- MgFeV(P$_2$O$_7$)$_2$ [P1, #1]: r2SCAN+U shortest P–O bond length 1.49 Å, shortest Fe–O bond length 1.90 Å, shortest V–O bond length 1.96 Å, shortest Mg–O bond length 1.98 Å
- CoNi [C2, #5]: r2SCAN + SOC magneto-crystalline anisotropy energy density K$_{MCA}$ 0.30 MJ/m³, dimensionless magnetic hardness (κ) 0.44, theoretical maximum energy product 378 kJ/m³, magnetic polarization J (spin only) 1.42 T [experiment: Co0.5Ni0.5 (alloy, Fm-3m): magnetic anisotropy constant -0.0108 MJ/m³ (293 K, K1; composition in %); Co0.5Ni0.5 (alloy, fcc, Fm-3m): saturation moment per atom 1.173 μB (298 K)]
- Pb$_3$Sn$_2$S$_4$Se [R3m, #160], (0001) biaxial strain, ε = -1.6%: LDA volume 24 Å^3/atom
- NbRu$_5$Si$_4$ [P4/mmm, #123]: rMS-RPBEl theoretical electronic band gap 0.0 eV
- LaO(O$_2$) [Cmcm, #63]: harmonic phonons (r2SCAN, with PBEsol's Born charges) r2SCAN ZPE 58.9 meV atom⁻¹, highest phonon frequency calculated with r2SCAN 1229 cm-1, min. cell-doubling phonon freq. (r2SCAN, imaginary as negative) 22 cm-1, r2SCAN first phonon gap ω$_{top}$/ω$_{bottom}$ (no gap = 1) 1.23, C$_V$ per unit volume at 298 K (r²SCAN, harmonic) 2.497 MJ/(m³·K)
- CuNb$_2$O$_6$ [P$\bar{1}$, #2]: r²SCAN electron effective mass 6.80 m₀
- ScMn$_6$AlGe$_5$ [P$\bar{6}$m2, #187], double counting: fixed, kelvin: 600: r2SCAN+DMFT at 600 K with a fixed double counting magnetic-ion character at the poorer band edge in DMFT, set to 0 if gapless or if a wide band determines the gap 0.00 %
- TaMo3Se7Te [P3m1], at 3 GPa: optB88-vdW density of states within about 0.4 eV of the Fermi energy 0.250 states/eV per atom
- V$_4$FeRu$_5$ [P4/mmm, #123]: r²SCAN logarithmic derivative of the magnetic moment with respect to volume 2.46, bulk modulus 246 GPa
- NaAg2BiO4 [P4/nmm]: r²SCAN Im ε$_{inter}$ at ħω = 3 eV 4.0, Im ε$_{inter}$ at ħω = 5 eV 3.2
- Tl$_2$PuSnS$_4$ [P2/m, #10]: HSE06 theoretical electronic band gap 0.0 eV
- CuAlTeSe [I2$_1$2$_1$2$_1$, #24]: r²SCAN root mean square displacement (RMSD) of Cu along the crystallographic a axis at 298 K 0.134 Å, rms vibrational amplitude of Cu in the b direction at 298 K 0.135 Å, square root of the c-axis mean-square displacement (MSD) of Cu at 298 K 0.129 Å, root mean square displacement (RMSD) of Al along the crystallographic a axis at 298 K 0.104 Å, rms vibrational amplitude of Al in the b direction at 298 K 0.100 Å, square root of the c-axis mean-square displacement (MSD) of Al at 298 K 0.100 Å
- CaFeGe$_2$O$_6$ [P2$_1$/c, #14]: r2SCAN+U electron DOS effective mass 0.40 m₀, CB effective density of states at room temperature 6.3e+18 per cm³, E(next same-spin CB) − E(lowest CB) 1.37 eV, effective mass (holes) 44 m₀, density-of-states mass m$_d$* for holes 17 m₀, effective valence band density of states (300 K) 1.7e+21 per cm³
- InAsTe$_3$ [P2$_1$/m, #11], temp. 300 K: r2SCAN+rVV10 phonon thermal conductivity in the a direction inside one 100 nm grain 0.94 W/mK, lattice thermal conductivity along the b axis within a single 100 nm grain 1.4 W/mK, c-axis lattice thermal conductivity of a single 100 nm grain 0.29 W/mK
- YRu3Si2 [P6/mmm], (0001) surface, ending in 3 Ru over YSi2 and, on the other side, ending in YSi2 over 3 Ru: r²SCAN mean surface energy γ 2.61 J/m^2, mean tensile surface stress averaged over in-plane directions 1.8 N/m
- Hf2ZnSb3 [P-4m2]: r²SCAN theoretical electronic band gap 0.0 eV